Calculated properties

When VTa$_{2}$WC$_{3}$ [R3m, No. 160] is calculated with revTPSS, the electronic density of states near the Fermi level (within about 0.2 eV) is 0.426 states/eV per atom.
When AlCu$_{7}$ [P-6m2, No. 187] is calculated with PBEsol (remark: doubtful), the electronic density of states near the Fermi level (within about 0.2 eV) is 0.242 states/eV per atom.
When CoTiGe [P-62m, No. 189] (-3.6% [11-20] uniaxial strain) is calculated with PBEsol+SOC, the electronic density of states near the Fermi level (within about 0.2 eV) is 0.803 states/eV per atom and the highest spin magnetic moment among all atomic sites is 0.046 μ_B.
When IrRuVSi$_{3}$ [Pmm2, No. 25] is calculated with r2SCAN+rVV10, the electronic density of states near the Fermi level (within about 0.2 eV) is 0.577 states/eV per atom.
We ran HSE06 on BiTi$_{2}$Sc$_{2}$Sb [I4mm, No. 107] and found that its electronic density of states near the Fermi level (within about 0.2 eV) is 0.850 states/eV per atom, its Hill-averaged shear modulus G$_{H}$ is 48.30 GPa, its Hill-averaged Young's modulus is 123.5 GPa, its c$_{11}$ is 128.6 GPa, its c$_{12}$ is 75.21 GPa and its c$_{13}$ is 63.99 GPa.
We ran LDA on Zn$_{6}$Pd$_{2}$Pt [C2/m, No. 12] (biaxial ε$_{∥}$ = -1.5%, (001) plane) and found that its electronic density of states near the Fermi level (within about 0.2 eV) is 0.264 states/eV per atom.
When beta-Ta2H [C222] is calculated with LDA, the electronic density of states near the Fermi level (within about 0.2 eV) is 0.503 states/eV per atom and the Fermi velocity averaged over the Fermi surface is 5.466 10⁵ m/s.
We ran PBEsol on hR24-WB3 [R-3m] and found that its electronic density of states near the Fermi level (within about 0.2 eV) is 0.097 states/eV per atom, its Hill-averaged shear modulus G$_{H}$ is 247.2 GPa, its Hill-averaged Young's modulus is 582.0 GPa, its c$_{11}$ is 651.7 GPa, its c$_{12}$ is 109.2 GPa and its c$_{13}$ is 179.7 GPa.
We ran HSE06 on PdSiTe [F-43m, No. 216] (at the lattice parameters of PdGeTe) and found that its electronic density of states near the Fermi level (within about 0.2 eV) is 0.114 states/eV per atom.
We ran HSE06 on the (110) surface of Au3In3Sn2 [Pmm2] (4.8 Å film) and found that its electronic density of states near the Fermi level (within about 0.2 eV) is 0.379 states/eV per atom.
We ran r2SCAN on Ni$_{5}$Ta [P4/mmm, No. 123] and found that its electronic density of states near the Fermi level (within about 0.2 eV) is 0.613 states/eV per atom, its electron spin polarization in an energy window around E$_{F}$ is -45.10 % and its highest spin magnetic moment among all atomic sites is 0.710 μ_B.
When a sheet of HfSeTe [Cm, No. 8] (2-layer) is calculated with LDA, the electronic density of states near the Fermi level (within about 0.2 eV) is 0.186 states/eV per atom.